Q: What does r²SCAN give for Li8TaNb7O24 in R3?
A: The ion-clamped dielectric constant is 4.88, the lattice contribution to the permittivity ε_latt is 30.2, the refractive index (RI) is 2.21, the refractive index anisotropy (Δn) is 0.047, the R (below Eg) is 0.142 and the electronic contribution to the polarizability is 56.9 Å³ per formula unit.

Task: estimate the HSE result for MgHgSe2 in R3m.
Answer: ion-clamped dielectric constant 6.48, refractive index (RI) 2.55, refractive index anisotropy (Δn) 0.115, R (below Eg) 0.190 and electronic contribution to the polarizability 17.0 Å³ per formula unit

Task: estimate the r²SCAN result for Ca3MoO6 in C2/m (remark: has imaginary modes).
Answer: ion-clamped dielectric constant 4.39, refractive index (RI) 2.10, refractive index anisotropy (Δn) 0.042, R (below Eg) 0.125, electronic contribution to the polarizability 16.5 Å³ per formula unit and maximum polar-mode LO frequency ωLO 767 cm⁻¹

Q: What does HSE give for Ca2NBr in R-3m?
A: The ion-clamped dielectric constant is 4.38, the refractive index (RI) is 2.09, the refractive index anisotropy (Δn) is 0.014, the R (below Eg) is 0.125 and the electronic contribution to the polarizability is 10.3 Å³ per formula unit.

Task: estimate the r²SCAN result for MgNb2O4 in Pbcm (remark: has imaginary modes).
Answer: ion-clamped dielectric constant 8.02, lattice contribution to the permittivity ε_latt 5.04, refractive index (RI) 2.83, refractive index anisotropy (Δn) 1.311, R (below Eg) 0.229 and electronic contribution to the polarizability 13.3 Å³ per formula unit

Q: What does HSE give for CrMoO4 in I41md?
A: The ion-clamped dielectric constant is 6.43, the refractive index (RI) is 2.54, the refractive index anisotropy (Δn) is 0.059, the R (below Eg) is 0.189 and the electronic contribution to the polarizability is 9.78 Å³ per formula unit.

Q: What does HSE give for Ba2SiSe5 in Cm?
A: The ion-clamped dielectric constant is 5.41, the refractive index (RI) is 2.33, the refractive index anisotropy (Δn) is 0.098, the R (below Eg) is 0.159 and the electronic contribution to the polarizability is 34.4 Å³ per formula unit.

Q: What does HSE give for Rb2CuCl4 in Cmce?
A: The ion-clamped dielectric constant is 2.94, the refractive index (RI) is 1.72, the refractive index anisotropy (Δn) is 0.030, the R (below Eg) is 0.069 and the electronic contribution to the polarizability is 18.1 Å³ per formula unit.

Q: What does HSE give for Y4O(NO3)(OH)9 in P21?
A: The ion-clamped dielectric constant is 2.81, the refractive index (RI) is 1.68, the refractive index anisotropy (Δn) is 0.054, the R (below Eg) is 0.064 and the electronic contribution to the polarizability is 24.5 Å³ per formula unit.

Task: estimate the r²SCAN result for ZnPdF6 in R-3.
Answer: ion-clamped dielectric constant 3.56, lattice contribution to the permittivity ε_latt 2.78, refractive index (RI) 1.89, refractive index anisotropy (Δn) 0.067, R (below Eg) 0.094 and electronic contribution to the polarizability 10.6 Å³ per formula unit

Q: What does HSE give for Cu2GeO3 in Cc?
A: The ion-clamped dielectric constant is 4.22, the refractive index (RI) is 2.05, the refractive index anisotropy (Δn) is 0.102, the R (below Eg) is 0.119 and the electronic contribution to the polarizability is 9.22 Å³ per formula unit.

Q: What does HSE give for Rb2SnSi3O9 in P63/m?
A: The ion-clamped dielectric constant is 2.61, the refractive index (RI) is 1.62, the refractive index anisotropy (Δn) is 0.008, the R (below Eg) is 0.055 and the electronic contribution to the polarizability is 17.9 Å³ per formula unit.